{"formula": "cubic TbB₆ (terbium hexaboride)", "sg": "Pm-3m, No. 221", "xc": "r2SCAN meta-GGA", "hull distance [meV/atom]": 5, "electronic DOS g(EF) [per eV per atom]": 0.11, "unrenormalised electronic heat capacity coefficient [mJ/(mol K²)]": 1.82, "density [g/cm3]": 5.44, "lab value": "density = 5.422 g/cm³ (X-ray density)"}
{"formula": "orthorhombic Ag₅BS₄", "sg": "Pmmn, No. 59", "xc": "r2SCAN meta-GGA", "hull distance [meV/atom]": 26, "cohesive energy of the solid [eV/atom]": 3.44, "electronic DOS g(EF) [per eV per atom]": 0.013, "unrenormalised electronic heat capacity coefficient [mJ/(mol K²)]": 0.3, "density [g/cm3]": 6.10}
{"formula": "tetragonal Sc-Pd-Al compound Sc₃PdAl₂", "sg": "P4/mmm, No. 123", "xc": "r2SCAN meta-GGA", "hull distance [meV/atom]": 22, "cohesive energy of the solid [eV/atom]": 4.52, "electronic DOS g(EF) [per eV per atom]": 0.41, "unrenormalised electronic heat capacity coefficient [mJ/(mol K²)]": 5.76, "density [g/cm3]": 4.35}
{"formula": "monoclinic CaNi₃P₂ (calcium nickel phosphide)", "sg": "C2/m, No. 12", "xc": "r2SCAN meta-GGA", "hull distance [meV/atom]": 36, "cohesive energy of the solid [eV/atom]": 4.60, "electronic DOS g(EF) [per eV per atom]": 0.52, "unrenormalised electronic heat capacity coefficient [mJ/(mol K²)]": 7.32, "density [g/cm3]": 5.62}
{"formula": "orthorhombic Al₂InRh₂NiHf₃", "sg": "Amm2, No. 38", "xc": "r2SCAN meta-GGA", "hull distance [meV/atom]": 11, "cohesive energy of the solid [eV/atom]": 5.68, "electronic DOS g(EF) [per eV per atom]": 0.47, "unrenormalised electronic heat capacity coefficient [mJ/(mol K²)]": 9.99, "density [g/cm3]": 10.57, "energy of formation including the spin-orbit interaction [eV/atom]": -0.773}
{"formula": "monoclinic Ca-Ir-Sn compound Ca₃Ir₂Sn₄", "sg": "C2/m, No. 12", "xc": "r2SCAN meta-GGA", "hull distance [meV/atom]": 75, "cohesive energy of the solid [eV/atom]": 4.31, "electronic DOS g(EF) [per eV per atom]": 0.40, "unrenormalised electronic heat capacity coefficient [mJ/(mol K²)]": 8.46, "density [g/cm3]": 7.23, "energy of formation including the spin-orbit interaction [eV/atom]": -0.579}
{"formula": "orthorhombic Pd₄AlGe (palladium aluminum germanide)", "sg": "Pmc2₁, No. 26", "xc": "r2SCAN meta-GGA", "hull distance [meV/atom]": 4, "cohesive energy of the solid [eV/atom]": 4.65, "electronic DOS g(EF) [per eV per atom]": 0.22, "unrenormalised electronic heat capacity coefficient [mJ/(mol K²)]": 3.12, "density [g/cm3]": 9.91}
{"formula": "TcRu", "sg": "P-6m2", "xc": "r2SCAN meta-GGA", "hull distance [meV/atom]": 15, "cohesive energy of the solid [eV/atom]": 6.34, "electronic DOS g(EF) [per eV per atom]": 0.83, "unrenormalised electronic heat capacity coefficient [mJ/(mol K²)]": 3.88, "density [g/cm3]": 11.95}
{"formula": "rhombohedral TlAmTe₂ (thallium americium telluride)", "sg": "R-3m, No. 166", "xc": "r²SCAN+rVV10", "hull distance [meV/atom]": 12, "cohesive energy of the solid [eV/atom]": 3.52, "electronic DOS g(EF) [per eV per atom]": 0.67, "unrenormalised electronic heat capacity coefficient [mJ/(mol K²)]": 6.36, "density [g/cm3]": 8.30, "energy of formation including the spin-orbit interaction [eV/atom]": -1.016}
{"formula": "InTiTe2", "sg": "P-3m1", "xc": "r²SCAN+rVV10", "hull distance [meV/atom]": 80, "cohesive energy of the solid [eV/atom]": 3.72, "electronic DOS g(EF) [per eV per atom]": 0.38, "unrenormalised electronic heat capacity coefficient [mJ/(mol K²)]": 3.64, "density [g/cm3]": 6.24, "energy of formation including the spin-orbit interaction [eV/atom]": -0.571}
{"formula": "tetragonal Zr-Co-Pt compound ZrCoPt₂", "sg": "I4/mmm, No. 139", "xc": "r2SCAN meta-GGA", "hull distance [meV/atom]": 66, "cohesive energy of the solid [eV/atom]": 6.24, "electronic DOS g(EF) [per eV per atom]": 0.40, "unrenormalised electronic heat capacity coefficient [mJ/(mol K²)]": 3.80, "density [g/cm3]": 14.42, "energy of formation including the spin-orbit interaction [eV/atom]": -0.786}
{"formula": "tetragonal Y₂CoPt₃Si₄ (yttrium cobalt platinum silicide)", "sg": "P-4m2, No. 115", "xc": "r2SCAN meta-GGA", "hull distance [meV/atom]": 0.0, "cohesive energy of the solid [eV/atom]": 5.94, "electronic DOS g(EF) [per eV per atom]": 0.38, "unrenormalised electronic heat capacity coefficient [mJ/(mol K²)]": 9.0, "density [g/cm3]": 9.32, "energy of formation including the spin-orbit interaction [eV/atom]": -1.074}
{"formula": "monoclinic SrY₅Se₆ (strontium yttrium selenide)", "sg": "C2/m, No. 12", "xc": "r²SCAN+rVV10", "hull distance [meV/atom]": 23, "cohesive energy of the solid [eV/atom]": 5.40, "electronic DOS g(EF) [per eV per atom]": 0.44, "unrenormalised electronic heat capacity coefficient [mJ/(mol K²)]": 12.4, "density [g/cm3]": 5.69}
{"formula": "tetragonal Co-Ni compound Co₃Ni", "sg": "I4/mmm, No. 139", "xc": "r2SCAN meta-GGA", "hull distance [meV/atom]": 17, "cohesive energy of the solid [eV/atom]": 4.71, "electronic DOS g(EF) [per eV per atom]": 0.67, "unrenormalised electronic heat capacity coefficient [mJ/(mol K²)]": 6.28, "density [g/cm3]": 9.14}
{"formula": "hexagonal Nb₆MnAs₂ (niobium manganese arsenide)", "sg": "P-62m, No. 189", "xc": "r2SCAN meta-GGA", "hull distance [meV/atom]": 67, "cohesive energy of the solid [eV/atom]": 5.67, "electronic DOS g(EF) [per eV per atom]": 0.53, "unrenormalised electronic heat capacity coefficient [mJ/(mol K²)]": 11.25, "density [g/cm3]": 8.45}
{"formula": "orthorhombic Mn-Fe-Al compound MnFe₅Al₆", "sg": "Cmmm, No. 65", "xc": "r2SCAN meta-GGA", "hull distance [meV/atom]": 0.0, "cohesive energy of the solid [eV/atom]": 4.28, "electronic DOS g(EF) [per eV per atom]": 0.35, "unrenormalised electronic heat capacity coefficient [mJ/(mol K²)]": 9.8, "density [g/cm3]": 5.30}